Computed values

Compound  Symmetry  Functional  Result
Ba2AuIn2  Amm2  DFT-r2SCAN  states at the Fermi level 0.58 per eV per atom
ZrNb2Ga  Cmcm  DFT-r2SCAN  plasma frequency 4.08 eV; rms Fermi velocity 3.70 ×10⁵ m/s; resistivity times mean free path 12.0 ×10⁻¹⁶ Ω m²; lowest plasma frequency 2.67 eV; highest plasma frequency 5.21 eV; resistivity times mean free path along best axis 7.51 ×10⁻¹⁶ Ω m²
IrIn2Sn  Cmcm  DFT-r2SCAN  bulk modulus 101 GPa
LiPdIO6  P-31c  DFT-r2SCAN  energy above hull 13 meV/atom; cohesive energy 3.36 eV/atom; density 5.34 g/cm³; formation energy with spin-orbit coupling -0.688 eV/atom